| compound | symmetry | system | expt. | method | remark | ΔE_f [eV atom⁻¹] |
|---|---|---|---|---|---|---|
| monoclinic P1 Rb1 Tl1 | C2/m, no. 12 | - | - | WC | - | -0.21 |
| cubic Al1 Co1 Ni1 Ti1 | F-43m, no. 216 | - | - | HSE06 hybrid DFT | doubtful: a missing or small moment may come from starting with too little spin, or none | -0.46 |
| Cs3NbBr7 | Cm | - | - | r2SCAN+rVV10 | - | -1.59 |
| rhombohedral Al3 Mg2 Pd1 | R-3m, no. 166 | - | - | r2SCAN meta-GGA | - | -0.37 |
| TaNb5 | Cmmm | - | - | r2SCAN meta-GGA | - | 0.00 |
| YSc5Ni2 | Cmcm | - | - | r2SCAN meta-GGA | - | -0.16 |
| tetragonal Au3 Cr1 Pd12 | P4/mmm, no. 123 | - | - | r2SCAN meta-GGA | - | -0.08 |
| hexagonal Co6 Fe6 P7 Y2 | P-6, no. 174 | - | - | r2SCAN meta-GGA | - | -0.66 |
| orthorhombic Al1 Cu1 Ru1 | Cmmm, no. 65 | - | - | r2SCAN meta-GGA | - | -0.39 |
| Li2Mg2Zr2Ir2Sn3 | P3m1 | no spin | - | r2SCANh | - | -0.63 |
| β1-potassium hexafluorouranate(IV) | - | - | - | r2SCAN+rVV10 | - | -3.69 |
| cubic Al26 P27 Sc1 | F-43m, no. 216 | - | - | B3LYP | - | -0.96 |
| Al35BN36 | P3m1 | - | - | r2SCAN meta-GGA | - | -1.59 |
| La2Pd2Ga4SiGe | Pmm2 | 1 + 1 superlattice | - | SevenNet-0 (machine-learned potential) | - | -0.72 |
| orthorhombic As1 P1 Ta2 | Imm2, no. 44 | 1/1 superlattice | - | RPA@r2SCAN | - | -0.82 |
| orthorhombic K1 Te1 Tl1 | Pnma, no. 62 | - | - | r2SCAN+rVV10 | - | -0.78 |
| tetragonal Fe1 Pt4 | I4/m, no. 87 | - | - | DFT-LDA | doubtful: it includes the strain energy of another functional's geometry | -0.06 |
| monoclinic Bi2 Ni1 O6 Sc1 | Pc, no. 7 | - | - | r2SCAN+U | - | -1.86 |
| Li2SrHf2N4 | R-3m | - | - | r2SCAN meta-GGA | - | -1.46 |
| trigonal C1 Si3 | P31m, no. 157 | - | - | DFT (PBEsol) | - | 0.07 |
| tetragonal Co1 In4 | I4/mmm, no. 139 | - | - | r2SCAN meta-GGA | - | 0.08 |
| monoclinic Ni2 Sc2 Zn3 | C2/m, no. 12 | - | - | r2SCAN meta-GGA | - | -0.37 |
| monoclinic Ca5 P8 | C2/m, no. 12 | - | - | r2SCAN meta-GGA | - | -1.08 |
| monoclinic GaTe | C2/m | - | formation enthalpy = -78 kJ/mol (298 K, calorimetry) | BEEF-vdW, with its ensemble's spread | - | -0.38 |